{"formula": "Fe2VAl", "sg": "I-4m2", "xc": "DFT (r2SCAN)", "mass per unit volume [g/cm³]": 6.11, "decomposition energy (negative if stable) [meV atom⁻¹]": 131, "cohesive energy [eV atom⁻¹]": 4.53, "density of states at the Fermi level [per eV per atom]": 0.68}
{"formula": "Co3O2F4", "sg": "P-1", "xc": "r2SCAN+U shifted to the HSE06 gap", "n(0)": 2.07, "electronic contribution to the dielectric constant": 4.27, "n at 589 nm": 2.38, "long-wavelength birefringence": 0.711, "birefringence at 589 nm": 1.138, "photon energy hν at the 1 per micron onset of direct absorption [eV]": 2.01}